Computed values

## CoMo4V5 [P4/mmm]
DFT-r2SCAN results
m(Co): 1.51 Bohr magnetons